Computed values

rhombohedral BiSbTe3 [#160], temperature: 600, bands: hse06, carriers: holes, doping: 19
functional: strained cells' levels (r²SCAN, without spin-orbit coupling)
deformation potential constant for holes: 4.5 eV

tetragonal In4HgP4S [#82], temperature: 900, bands: hse06, carriers: holes, doping: 19
functional: strained cells' levels (r²SCAN, without spin-orbit coupling)
deformation potential constant for holes: 1.5 eV

monoclinic In2ZnGeN4 [#7], temperature: 600, bands: hse06, carriers: holes, doping: 19
functional: strained cells' levels (r²SCAN, without spin-orbit coupling)
deformation potential constant for holes: 1.9 eV

tetragonal Al2Ga2Au3CuTe8 [#81]
functional: strained cells' levels (r²SCAN, without spin-orbit coupling)
deformation potential constant for holes: 2.0 eV

B20 osmium monosilicide, temperature: 600, bands: hse06, carriers: holes, doping: 19
functional: strained cells' levels (r²SCAN, without spin-orbit coupling)
deformation potential constant for holes: 2.2 eV

orthorhombic ordered TlSe0.5S0.5 [#69], temperature: 600, bands: hse06, carriers: holes, doping: 19
functional: strained cells' levels (r²SCAN, without spin-orbit coupling)
deformation potential constant for holes: 4.3 eV

trigonal BiTlBa [#156], temperature: 300, bands: hse06, carriers: holes, doping: 19
functional: strained cells' levels (r²SCAN, without spin-orbit coupling)
deformation potential constant for holes: 1.1 eV

orthorhombic Cs2Te (caesium telluride) [#62]
functional: strained cells' levels (r²SCAN, without spin-orbit coupling)
deformation potential constant for holes: 1.2 eV